Task: estimate the r²SCAN with spin–orbit coupling result for holes in Sr4V2O9 (P-3c1) (remark: The holes are so heavy that they may hop rather than move in bands, which the calculation assumes).
Answer: absolute Seebeck coefficient S(T = 900 K) at doping level N = 1e+18 cm⁻³ 854 uV/K, absolute Seebeck coefficient S(T = 900 K) at doping level N = 1e+19 cm⁻³ 655 uV/K, absolute Seebeck coefficient S(T = 900 K) at doping level N = 1e+20 cm⁻³ 456 uV/K and absolute Seebeck coefficient S(T = 900 K) at doping level N = 1e+21 cm⁻³ 256 uV/K

Task: estimate the HSE06 with spin–orbit coupling result for conduction electrons in KAsF₆ (potassium hexafluoroarsenate(V)) (R3̄).
Answer: absolute Seebeck coefficient S(T = 900 K) at doping level N = 1e+18 cm⁻³ -613 uV/K, absolute Seebeck coefficient S(T = 900 K) at doping level N = 1e+19 cm⁻³ -416 uV/K, absolute Seebeck coefficient S(T = 900 K) at doping level N = 1e+20 cm⁻³ -224 uV/K and absolute Seebeck coefficient S(T = 900 K) at doping level N = 1e+21 cm⁻³ -74 uV/K